Simulation summary

When Rb2Tb2PuS6 (C2/m) is calculated with r2SCAN+rVV10, the unit-cell volume (Z = 2) is 646.4 Å³. When RbCu2VS4 (Ama2) is calculated with LAK, the cell volume is 755.2 Å³ and the number of formula units Z is 4. When Sb4N5 (I4/m) is calculated with DFT (PBEsol), the unit cell volume is 268.0 Å³, the number of formula units Z is 2 and the volume per atom is 14.89 Å³. When Pb4Bi2Te (R-3m) is calculated with r2SCAN+rVV10, the cell volume (hexagonal axes) is 718.4 Å³ and the number of atoms in the cell is 21.